DFT results

PbI<sub>2</sub>/PtSSe bilayer
functional: r2SCAN+rVV10 with HSE06 band edges
remark: this method failed a lab check: barrier for holes
valence band lineup (PtSSe measured from PbI<sub>2</sub>): 0.786 eV

NaAlGeO4 [Pna21], (100) surface
functional: DFT (r2SCAN)
surface energy σ: 1.1 J/m^2

KNa3U2Se6 [C2/m]
functional: r2SCAN+rVV10 shifted to the HSE06 gap
refractive index at 589 nm at 16° to the c axis: 2.21
index of refraction at 27° to the a-axis for a wavelength of 589 nm: 2.45
refractive index along the b axis at 589 nm: 2.51

MnAlBr5 [C2/c]
functional: r2SCAN+U+rVV10
magnetization M: 0.0 μ_B/atom

Sr2AgCuSe2F2 [P-4m2], holes
functional: r2SCAN+SOC
Seebeck coefficient at 300 K and a carrier concentration of 1e+18 cm⁻³: 578 μV/K
Seebeck coefficient at 300 K and a carrier concentration of 1e+19 cm⁻³: 382 μV/K
Seebeck coefficient at 300 K and a carrier concentration of 1e+20 cm⁻³: 200 μV/K
Seebeck coefficient at 300 K and a carrier concentration of 1e+21 cm⁻³: 74 μV/K

C<sub>2</sub>H<sub>7</sub>N<sub>7</sub> [Pnma]
functional: r2SCAN+rVV10
theoretical energy gap: 5.2 eV

Ca<sub>3</sub>Cu<sub>7</sub>Ga<sub>2</sub> [R-3m]
functional: DFT (r2SCAN)
zz component of the Ga electric-field-gradient tensor in its principal axis system: -5.16 ×10²¹ V/m²
EFG asymmetry parameter η at the Ga site: 0.00
absolute value of eQV_zz/h at the gallium nucleus: 21.3 MHz
frequency of the uppermost Ga NQR line: 10.7 MHz

Ag<sub>2</sub>Si<sub>2</sub>O<sub>5</sub> [Pbcn], electrons in the conduction band
functional: HSE06+SOC
max. power factor/τ (T = 300 K): 3.2 ×10¹⁰ W/(m K² s)
max. power factor/τ (T = 600 K): 8.5 ×10¹⁰ W/(m K² s)
max. power factor/τ (T = 900 K): 15 ×10¹⁰ W/(m K² s)

Zr<sub>2</sub>Pt<sub>9</sub>Cu [P4/mmm]
functional: DFT (r2SCAN)
interband contribution to ε<sub>2</sub> at 3 eV: 19
interband contribution to ε<sub>2</sub> at 5 eV: 9.4

Cu<sub>2</sub>WO<sub>4</sub> [P-1]
functional: DFT (r2SCAN)
E<sub>hull</sub>: 54 meV/atom
cohesive energy: 5.36 eV atom⁻¹
density: 7.10 g cm⁻³
formation energy with SOC: -1.480 eV atom⁻¹

Li<sub>4</sub>TeO<sub>5</sub> [P-1], (-121) surface, 0.5 O (out of Li<sub>4</sub>TeO<sub>5</sub>) termination above Li<sub>4</sub>TeO<sub>4.5</sub> (out of Li<sub>4</sub>TeO<sub>5</sub>) and Li<sub>4</sub>TeO<sub>5</sub>
functional: DFT (r2SCAN)
shift of the outer O atoms toward the vacuum, relative to the slab midplane: 0.11 angstrom

HgCd<sub>3</sub>Se<sub>4</sub> [P-43m], Se<sub>i</sub> defect, growth conditions giving the lowest defect formation energy
functional: r2SCAN+rVV10 with HSE06 band edges
formation energy with the Fermi level at midgap: 1.51 eV

Ba<sub>2</sub>YInTe<sub>5</sub> [Cmc2<sub>1</sub>], electrons in the conduction band
functional: r2SCAN+SOC
remark: The undoped crystal's own electrons and holes change the coefficient by 10 μV/K or more up to 10¹⁸ per cm³ at 900 K, and the second set's often at heavier doping and lower temperature too. Those values hang on the gap, and on giving electrons and holes the same relaxation time. r2SCAN usually makes a gap too narrow. HSE06 gives these bands a gap of 1.14 eV
Seebeck coefficient at 900 K and a carrier concentration of 1e+18 cm⁻³: -491 μV/K
Seebeck coefficient at 900 K and a carrier concentration of 1e+19 cm⁻³: -332 μV/K
Seebeck coefficient at 900 K and a carrier concentration of 1e+20 cm⁻³: -153 μV/K

Zr<sub>2</sub>V<sub>3</sub>Co [R-3m]
functional: DFT (r2SCAN)
worst-axis ρ<sub>0λ</sub>: 23.7 ×10⁻¹⁶ Ω m²

chalcopyrite lithium aluminum telluride
functional: hybrid DFT (HSE06)
remark: without LO-TO splitting
maximum zone-center phonon frequency (no LO-TO splitting): 340 cm⁻¹

TiSn<sub>7</sub>O<sub>16</sub> [Immm], (010) surface, 4 O termination above TiSn<sub>7</sub>O<sub>8</sub>
functional: DFT (r2SCAN)
occupied surface-state level above the bulk VBM: 0.42 eV
offset of the empty surface band minimum below the bulk CBM: 0.20 eV
mean of the two principal surface stresses (tension positive): 0.7 N/m